Simulation summary

## rhombohedral Ir₂La₆RhRu (R3)
DFT (r2SCAN) results
bulk resistivity times mean free path along the axis where the product is largest: 31.9 ×10⁻¹⁶ Ω m²

## Hf₀.₅₄Al₀.₂₃Si₀.₂₃O₀.₇₅₄N₀.₇₅₄ glass
r2SCAN+rVV10 results
remark: a learned potential made the glass
Cahill-Watson-Pohl minimum thermal conductivity at T = 300 K: 1.0 W/(m·K)
Cahill-Pohl minimum thermal conductivity at high temperature: 1.2 W/(m·K)
longitudinal sound speed c_L: 5.44 km/s
S-wave velocity: 2.96 km/s

## monoclinic Nb₂O₅ (P2₁/m), holes
r2SCAN with spin–orbit coupling results
max. power factor/τ (T = 300 K): 13 ×10¹⁰ W/(m K² s)
max. power factor/τ (T = 600 K): 22 ×10¹⁰ W/(m K² s)
max. power factor/τ (T = 900 K): 25 ×10¹⁰ W/(m K² s)

## TiIn2 (Cmmm)
DFT (r2SCAN) results
bare plasma frequency ω_pl: 3.32 eV
rms electron group velocity at E_F: 4.41 ×10⁵ m/s
product of electrical resistivity ρ and carrier mean free path λ: 20.8 ×10⁻¹⁶ Ω m²
minimum plasma frequency: 2.74 eV
largest principal value of ω_p: 3.63 eV
best-axis ρλ: 17.4 ×10⁻¹⁶ Ω m²